{"compound": "MgHf3N4", "space_group": "P63/mmc", "method": "r2SCAN meta-GGA", "cell volume V [Å³]": 182.4, "number of formula units Z": 2}
{"compound": "Nb4C2SiSn", "space_group": "P-6m2", "method": "PET-OMAD-S (machine-learned potential)", "cell volume V [Å³]": 117.0, "number of formula units Z": 1}
{"compound": "Cd2BiPS6", "space_group": "Cmc21", "method": "DFT (PBEsol)", "cell volume V (Z = 4) [Å³]": 939.8, "volume per atom [Å³]": 23.49}
{"compound": "Fe2Te3", "space_group": "R-3", "method": "MACE-MPA-0 (machine-learned potential)", "cell volume V (hexagonal axes) [Å³]": 653.8, "number of atoms in the cell": 30, "volume per atom [Å³]": 21.79}
{"compound": "InCuO", "space_group": "Cmme", "method": "BLYP", "cell volume V (Z = 4) [Å³]": 245.3}
{"compound": "perovskite SrCoO3", "method": "r2SCAN meta-GGA", "cell volume V [Å³]": 54.60, "number of atoms in the cell": 5}
{"compound": "Ca3SiS", "space_group": "Imma", "method": "MACE-MPA-0 (machine-learned potential)", "cell volume V (Z = 4) [Å³]": 568.6, "volume per atom [Å³]": 28.43}
{"compound": "Ti2MnPt2CuAl2", "space_group": "P-4m2", "method": "MS1", "cell volume V [Å³]": 111.3, "number of atoms in the cell": 8}
{"compound": "Hf4IrAu", "space_group": "P4/mmm", "method": "DFT (PBEsol)", "cell volume V [Å³]": 114.7, "number of atoms in the cell": 6}
{"compound": "LaCo4Si12", "space_group": "Im-3", "method": "DFT (PBE)", "cell volume V [Å³]": 532.8, "number of atoms in the cell": 34}
{"compound": "WNi3", "space_group": "Pm-3m", "method": "DFT (PBEsol)", "cell volume V [Å³]": 46.64, "number of formula units Z": 1, "volume per atom [Å³]": 11.66}
{"compound": "K6TaNbSe16", "space_group": "C2", "method": "DFT (PBE)", "cell volume V [Å³]": 1525, "number of atoms in the cell": 48}
{"compound": "MgCd4Se2Te3", "space_group": "I-4m2", "method": "r2SCAN meta-GGA", "cell volume V [Å³]": 639.2, "number of atoms in the cell": 20}
{"compound": "ZnSc2O", "space_group": "R3m", "method": "MACE-MPA-0 (machine-learned potential)", "cell volume V (hexagonal axes, Z = 3) [Å³]": 187.1}
{"compound": "TiTaPd2Si2", "space_group": "Amm2", "method": "r2SCAN meta-GGA", "cell volume V [Å³]": 181.9, "number of formula units Z": 2}
{"compound": "cuspidine-type Gd4Ga2O9", "method": "r2SCAN meta-GGA", "cell volume V (Z = 4) [Å³]": 868.8}